Computed values

Task: estimate the PET-OMAD-S (machine-learned potential) result for cubic SrF2.
Answer: conventional cell volume (Z = 4) 190.8 Å³ and volume per atom 15.90 Å³

Q: What does r²SCAN give for cubic V2TcRu in Fm-3m, No. 225?
A: The volume of the unit cell (Z = 4) is 215.7 Å³.

Q: What does SevenNet-l3i5 (machine-learned potential) give for hexagonal La3Pt2CuIn3 in P-62m, No. 189?
A: The cell volume (Z = 1) is 217.6 Å³.

Task: estimate the optPBE-vdW result for ZrCuAgSi2 in F222.
Answer: unit cell volume (20 atoms) 322.7 Å³

Task: estimate the GGA-PBEsol result for cubic TaPt3 in Pm-3m, No. 221.
Answer: unit cell volume 61.72 Å³ and number of formula units Z 1

Task: estimate the AM05 result for orthorhombic Ta3Mo5 in Amm2, No. 38.
Answer: unit cell volume (Z = 2) 256.5 Å³

Q: What does r²SCAN give for Ti3Al5 in C2/m?
A: The cell volume V (32 atoms) is 506.9 Å³ and the volume per atom is 15.84 Å³.

Q: What does MACE-MPA-0+D3(BJ) (machine-learned potential) give for triclinic Li2TlBiI4Br2 in P1, No. 1?
A: The unit-cell volume (Z = 1) is 364.1 Å³.

Task: estimate the GGA-PBE result for trigonal MgAu2C2 in P-3m1, No. 164.
Answer: unit cell volume (5 atoms) 72.29 Å³

Task: estimate the r²SCAN result for Heusler LiNi2Ge.
Answer: unit cell volume (16 atoms) 177.1 Å³

Task: estimate the SevenNet-l3i5+D3(BJ) (machine-learned potential) result for trigonal Pb2HgI6 in P3m1, No. 156.
Answer: cell volume (Z = 1) 356.4 Å³ and volume per atom 39.60 Å³

Q: What does GGA-PBE give for hcp Hf in P63/mmc?
A: The volume of the conventional unit cell (2 atoms) is 45.13 Å³ and the volume per atom is 22.56 Å³.

Task: estimate the r2SCAN+U result for trigonal Be3MnO5 in P31m, No. 157.
Answer: unit cell volume (Z = 3) 210.3 Å³ and volume per atom 7.790 Å³

Task: estimate the TM result for hexagonal TiSi in P63/mmc, No. 194.
Answer: unit cell volume 58.57 Å³ and number of atoms in the cell 4

Q: What does r²SCAN give for tetragonal Mg6ZnGa in I4/mmm, No. 139?
A: The conventional cell volume is 324.7 Å³ and the number of formula units Z is 2.

Q: What does r²SCAN give for trigonal TlPbGaF6 in P312, No. 149?
A: The conventional cell volume is 169.5 Å³ and the number of atoms in the cell is 9.